{"compound": "tetragonal N4SiSnZn2", "space_group": "No. 82", "method": "r2SCAN+D3(BJ)", "conventional cell volume (16 atoms) [Å³]": 186.2}
{"compound": "orthorhombic Au3La3Y2", "space_group": "No. 71", "method": "r²SCAN", "conventional cell volume (16 atoms) [Å³]": 453.3, "volume per atom [Å³]": 28.33}
{"compound": "tetragonal AgTiZr", "space_group": "No. 107", "method": "r2SCAN+SOC", "conventional cell volume (6 atoms) [Å³]": 114.8}
{"compound": "hexagonal close-packed elemental tantalum", "method": "r²SCAN", "conventional cell volume [Å³]": 37.06, "number of atoms in the cell": 2}
{"compound": "orthorhombic antimony sesquioxide (Sb2O3)", "space_group": "No. 40", "method": "r2SCAN+rVV10", "conventional cell volume [Å³]": 363.0, "number of atoms in the cell": 20}
{"compound": "chalcopyrite BCuSe2", "space_group": "No. 122", "method": "PET-OMat-S (machine-learned potential)", "conventional cell volume (Z = 4) [Å³]": 275.5, "volume per atom [Å³]": 17.22}
{"compound": "orthorhombic AsCoSc", "space_group": "No. 62", "method": "r²SCAN", "conventional cell volume (12 atoms) [Å³]": 180.7, "volume per atom [Å³]": 15.06}
{"compound": "trigonal BiSSbSe2", "space_group": "No. 156", "method": "PET-OMAD-S+D3(BJ) (machine-learned potential)", "conventional cell volume (5 atoms) [Å³]": 126.1, "volume per atom [Å³]": 25.22}